formula & symmetry & case & experiment & theory & remark & result \\
\hline
film of cubic PbSe(110) on orthorhombic GdAlO3(001) & - & - & - & r²SCAN+rVV10 & - & work of separation 0.63 J/m²; shortest distance across 2.53 Å; interface dipole -0.11 eV \\
Ca2Al3Si4 & Cmc21 & - & - & r²SCAN & - & interband ε2 (0.5 eV) 90; interband ε2 (0.75 eV) 59; interband ε2 (1 eV) 47; interband ε2 (1.25 eV) 41; interband ε2 (1.5 eV) 38; interband ε2 (2 eV) 32 \\
TlNbI3Br3 & R3 & - & - & G0W0 from r²SCAN (with r²SCAN's spin-orbit coupling added) & - & calculated least direct gap by G0W0 with spin-orbit coupling 1.56 eV; calculated excess of the least direct gap over the band gap by G0W0 with spin-orbit coupling 0.00 eV \\
Li4Fe3CoAs4 & Pban & - & - & r²SCAN+DMFT at 600 K with a fixed double counting & - & magnetic ions' share of the states at the poorer edge of the gap by DMFT, taken as 0 if there is no gap or a wide band sets it 0.00 % \\
Na3NdTb2Se6 & C2/m & - & - & r²SCAN+rVV10 & - & electron mass (along a) 0.44 m_e; electron mass (along b) 0.44 m_e; electron mass (normal to the ab plane) 0.64 m_e \\
ScRh4Sn6 & I-42m & - & - & r²SCAN & - & energy of formation -0.53 eV per atom \\
SiO2 & Ibam & -3.6% axial strain in the [100] direction & unstrained SiO2 (amorphous): electronic permittivity = 2.25; unstrained SiO2 (quartz, P3121): refractive index = 1.552 (single crystal, at 515 nm) & GGA-PBEsol & - & lowest optical phonon at the zone centre (negative if imaginary) -38.78 cm⁻¹; mean electronic relative permittivity 2.489; long-wavelength refractive index (mean over directions) 1.578 \\
Tl4Ce3InSe8 & R-3m & - & - & r²SCAN+rVV10 & - & states at Fermi level with spin-orbit coupling 0.33 per eV per atom \\
BaRh2Sb2 & I4/mmm & - & - & r²SCAN & - & volume 25.0 Å³ per atom \\
NbO2 & P21/c & (001)-oriented surface, film 7.6 angstroms in thickness & - & DFT-LDA & - & work function 5.09 eV \\
C8H8CoN4O2S2 & P21/c & (010)-oriented surface, top layer H, then H and C, from the bulk band edges & - & HSE & - & surface electron affinity 3.14 eV \\
UNbO5 & P2221 & - & - & r²SCAN+U & - & sizes of spin moments (with spin-orbit coupling, U) 0.81 μB \\
BiNi2FeO6 & R3 & absolute temperature 600 K & - & r²SCAN+U & - & frequency below which heat is carried in 100 nm grains (50%) 73 cm-1; frequency below which heat is carried in 100 nm grains (90%) 219 cm-1 \\
Sc3NbO & Pm-3m & - & - & r²SCAN & - & mean Bader basin volume (Sc) 12.7 Å³; mean Bader basin volume (Nb) 37.0 Å³; mean Bader basin volume (O) 11.8 Å³ \\
SrO2 & I4/mmm & - & - & r²SCAN & - & electron density of states mass 0.70 m_e; effective density of conduction states at 300 K 1.5e+19 per cm³; distance to the next conduction band 0.43 eV; hole mass 2.7 m_e; hole density of states mass 5.9 m_e; effective density of valence states at 300 K 3.6e+20 per cm³ \\
WH & P63/mmc & - & - & r²SCAN & - & reflectance (450 nm) 49 %; reflectance (550 nm) 47 %; reflectance (633 nm) 47 %; reflectance (650 nm) 47 % \\
ZrPd3Au2 & Cmmm & +2% biaxial strain in the (001) plane, other dimensions held & - & HSE & - & lowest optical phonon at the zone centre (negative if imaginary) 72.01 cm⁻¹ \\
Zn2Sc2S2Se3 & P-3m1 & - & - & PET-MAD-S 1.6+D3(BJ) (machine-learned potential) & - & lowest optical phonon at the zone centre (negative if imaginary) -65.34 cm⁻¹ \\
IrSn2 & Fm-3m & - & - & rev-vdW-DF2 & - & energy of formation -0.26 eV per atom \\
hexagonal InFeO3 & P63/mmc & external pressure of 6 GPa & - & MACE-MPA-0 (machine-learned potential) & not the ground state; without LO-TO splitting & top optical phonon 563 cm⁻¹ \\
NaNbO3 & Pna21 & (010)-oriented surface & - & r²SCAN & - & surface energy 1.11 J/m² \\
Mg6In5Ga & Cmmm & - & - & r²SCAN & - & interband ε2 (0.5 eV) 18; interband ε2 (0.75 eV) 7.6; interband ε2 (1 eV) 23; interband ε2 (1.25 eV) 30; interband ε2 (1.5 eV) 13; interband ε2 (2 eV) 33 \\
P-6c2 BaTiSi3O9(0001) on P63/mmc MoSe2(0001) & - & - & - & r²SCAN+rVV10 with HSE06 band edges & - & valence offset (film less substrate) -2.55 eV; conduction offset (film less substrate) 1.12 eV \\
Cs3Sn2I9 & P-3m1 & - & - & r²SCAN+rVV10 & - & states at Fermi level with spin-orbit coupling 0.06 per eV per atom \\